| formula | symmetry | system | measured | theory | remark | result |
|---|---|---|---|---|---|---|
| Sc6Ir5In | Immm, orthorhombic | - | - | r2SCAN | - | ε1 at 633 nm -5.7; imaginary part of the relative permittivity at 633 nm 9.9 |
| strontium carbonate | Imm2, orthorhombic | - | SrCO3 (Pnma): formation enthalpy -1218.4 kJ/mol (298 K) | BEEF-vdW | - | heat of formation -2.34 eV atom⁻¹ |
| monoclinic germanium monophosphide | - | - | - | r2SCAN+rVV10 | - | hole effective mass at 5° from the a axis 0.17 m_0; mh* (∥ b) 0.90 m_0; effective hole mass along a direction tilted 5° from the normal to the a–b plane 2.9 m_0 |
| LaAuCd2 | Cmcm | - | - | r2SCAN | - | reflectance at a wavelength of 450 nm 60 %; reflectance at a wavelength of 550 nm 59 %; reflectance at a wavelength of 633 nm 61 %; reflectance at a wavelength of 650 nm 61 % |
| SrV2O6 | C2/m | - | - | r2SCAN | - | heat of formation -2.80 eV atom⁻¹ |
| (10-110) Y2Zr3CN4 surface | R3m, rhombohedral | - | - | r2SCAN | on the second side of (1 0 −1 10), with the saddle 0.23 eV below the gas | r2SCAN activation energy for NH3 dissociation from the gas phase 0.00 eV |
| Tl2PbIn2Cl6 | C2/m, monoclinic | - | - | r2SCAN+rVV10 | - | electron effective mass at 16° from the a axis 0.38 m_0; electron effective mass along b 0.51 m_0; electron effective mass at 16° from c* 0.57 m_0 |
| ordered Hf0.2Zr0.8N | R-3m, rhombohedral | - | - | r2SCAN | - | net magnetization 0.00 μ_B/atom |
| Ra3Sc2S6 | I4/mmm | - | - | r2SCAN+rVV10 | - | electric field gradient Vzz at Sc 2.81 ×10²¹ V/m²; EFG asymmetry parameter η at the Sc site 0.00; Sc quadrupolar coupling magnitude 15.0 MHz; maximum scandium nuclear quadrupole resonance (NQR) frequency 3.20 MHz |
| Cs2PdSe2 | Immm | - | - | r2SCAN | - | me* 1.01 m_0 |
| rock-salt RbF | Fm-3m | (210) surface, ending in RbF over RbF | - | r2SCAN | - | outward displacement of the outermost Rb atoms relative to the slab centre -0.04 angstrom; outward displacement of the outermost F atoms relative to the slab centre -0.11 angstrom |
| alpha-pentatantalum trisilicide | - | - | formation enthalpy -76 kcal/mol (298 K) | rev-vdW-DF2 | - | heat of formation -0.59 eV atom⁻¹ |
| Ta2N (10-10)/Ca3Ti2O7 (110) Schottky contact | - | - | - | r2SCAN+rVV10 with HSE06 band edges | this method failed a lab check: a barrier's change between two metals on one substrate | electron barrier height 0.26 eV; hole barrier height 3.78 eV |
| elemental silicon | - | Zn_Si–Si_i center | - | HSE06 | Zn_Si–Si_i(+2) has rearranged away from the named sites; shallow levels aren't counted | highest stable charge state q_max 2 e |
| CsRbMg4Hg4As6 | Fmmm, orthorhombic | - | - | PET-MAD-S 1.6 (machine-learned potential) | - | V/N 26.9 Å3/atom |
| CaFeV(P2O7)2 | P1, triclinic | - | - | r2SCAN+U | - | Fe magnetic moment 4.04 Bohr magnetons; V magnetic moment -1.54 Bohr magnetons |
| Ba4RhTeI2 | P2/m, monoclinic | - | - | r2SCAN+rVV10 | - | heat of formation -1.41 eV atom⁻¹ |
| KAg2SbS3 | P-1, triclinic | - | - | r2SCAN+D4 | - | heat of formation -0.54 eV atom⁻¹ |
| Tl(NO3)2 | P1, triclinic | - | - | r2SCAN + SOC | - | valence-band spin-splitting energy 1 meV; SOC-induced conduction-band spin splitting 0.00 meV |
| CoZnGa | Pmmm, orthorhombic | - | - | r2SCAN | - | modulus of elasticity in shear 65 GPa |
| PtPdV6Si4 | Pm, monoclinic | -2% uniaxial strain along [010] | - | PBEsol | - | V/N 13.1 Å3/atom |
| CuAu5 | Cmmm, orthorhombic | - | - | WC | - | density of electronic states g(E) within roughly 0.2 eV on either side of the Fermi level 0.272 states/eV per atom |
| Sr2PtZn3Ge4 | P-4m2 | - | - | r2SCAN | - | electric field gradient Vzz at Sr -0.99 ×10²¹ V/m²; EFG asymmetry parameter η at the Sr site 0.45; Sr quadrupolar coupling magnitude 7.29 MHz; maximum strontium nuclear quadrupole resonance (NQR) frequency 1.20 MHz |
| indium monophosphide | - | - | zone-centre TO phonon 303.7 cm⁻¹ (zincblende, Raman) | rVV10 | - | TO phonon frequency at Γ 283 cm⁻¹ |
| BaCuCrS3 | P21/m | - | - | r2SCAN shifted to the HSE06 gap | - | 589 nm refractive index along an indicatrix axis inclined at 20° to a 2.88; refractive index n along [010] at λ = 589 nm 3.14; refractive index (589 nm, 39° from c) 3.35 |
| Ti6AlBi | Amm2 | - | - | r2SCAN | - | Ti 3d PDOS at EF (states/eV/Ti atom) 0.84; Al 3p PDOS at EF (states/eV/Al atom) 0.24; Bi 6s PDOS at EF (states/eV/Bi atom) 0.005; Bi 6p PDOS at EF (states/eV/Bi atom) 0.093 |
| Sr2Pt3SnGe4 | P-4m2 | - | - | r2SCAN | - | hyperbolic spectral bandwidth Δ(ħω) 0.00 eV; mean imaginary part of the interband dielectric function from 800 to 2500 nm 34 |
| AgMnCr4S8 | F-43m, cubic | at 600 K | - | r2SCAN | metallic, and in good metals electrons carry most of the heat; the lattice part leaves out scattering by electrons, so may be too high | phonon thermal conductivity 3.8 W/mK; isotopically pure lattice thermal conductivity 3.8 W/mK; lattice thermal conductivity κL for 100 nm grains 2.3 W/mK; thermal diffusivity of the lattice 1.8 mm²/s; isochoric volumetric heat capacity 2.17 MJ/(m³ K); heat-capacity-weighted anharmonic linewidth (% of frequency) 1.8 |
| Cu2ScInO4 | P-3m1, trigonal | - | - | r2SCAN | - | per-axis rms displacement of Cu atoms from equilibrium at 298 K 0.115 angstrom; per-axis rms displacement of Sc atoms from equilibrium at 298 K 0.076 angstrom; per-axis rms displacement of In atoms from equilibrium at 298 K 0.074 angstrom; per-axis rms displacement of O atoms from equilibrium at 298 K 0.079 angstrom |
| In3AsSe6 | P-1, triclinic | - | - | derived from AMSET without the carriers' screening of phonons (r2SCAN's bands fitted to HSE06's, with spin-orbit coupling), and from the phonons' Boltzmann equation (r2SCAN+rVV10) | - | peak n-type ZT at 600 K with the lattice thermal conductivity scaled from 300 K 0.54 |
| ordered PdSe0.5S1.5 | Pc, monoclinic | nanosheet, 2 layers | - | r2SCAN+rVV10 | - | cleavage energy 0.48 J/m2 |
| La4Ga2Ge5 | P2/m, monoclinic | - | - | r2SCAN | - | bulk modulus K 72 GPa |